crystal	symmetry	case	theory	result
tetragonal Pt2CuAl	P4/mmm, no. 123	Sc_Pt center, site fraction 1/16	r2SCAN meta-GGA	substitution energy 0.4 eV
rhombohedral Hf2Nb2Ge3	R-3m, no. 166	-	MACE-MPA-0 (machine-learned potential)	elastic stiffness coefficient c44 81.76 GPa; ν (Hill average) 0.361; vL (polycrystal) 4.184 km s⁻¹; polycrystalline transverse sound velocity 1.948 km s⁻¹; Debye temperature from elastic wave velocities 242.8 K
monoclinic Cu2Ta4O11	C2/c, no. 15	-	r2SCAN meta-GGA	elastic constant C46 -12.9 GPa
rhombohedral BeCd3S2Se2	R3m, no. 160	using the BeZn3S2Se2 cell parameters	DFT (PBEsol)	lowest optical-branch frequency at the BZ center (negative for an imaginary mode) -42.01 cm^-1; ε∞ (isotropic average) 6.788; isotropically averaged refractive index n(λ → ∞) 2.606
tetragonal Pd2Zn5	P4/mbm, no. 127	-	r2SCAN meta-GGA	Pd-site Vzz -4.24 ×10²¹ V/m²; quadrupole asymmetry parameter for palladium 0.15; abs(CQ) for Pd 67.7 MHz; highest ν_NQR(Pd) 20.2 MHz
C9H6F3NOS	P21	-	r2SCAN+rVV10	E_form -0.4 eV per atom
orthorhombic zirconia (ZrO2)	Pca21, no. 29	Co_Zr center, in the growth limit that most favours this defect	r2SCAN with HSE06 band edges	formation energy (charge -3, Fermi level at VBM) 11.34 eV
orthorhombic CuRhIrS4	Imma, no. 74	-	r2SCAN meta-GGA	shear modulus G 46.8 GPa; modulus of elasticity 125 GPa; Poisson's ratio 0.33; mass density 6.82 g/cm³; inverse volume compressibility 122 GPa; universal anisotropy index (5G_V/GR + KV/KR − 6) 0.03